ZrTiN2 [P4/mmm] by r²SCAN => absolute Raman scattering efficiency of the strongest line 0 ×10⁻⁹ per cm per sr, total Raman efficiency S_tot 0 ×10⁻⁹ per cm per sr